Simulation summary

Task: estimate the DFT-LDA result for CoFe (Cmmm).
Answer: total magnetic moment 4.41 μB/formula unit

Q: What does DFT (PBE) give for Heusler MnNi2Ge?
A: The total spin moment per formula unit is 3.81 μB.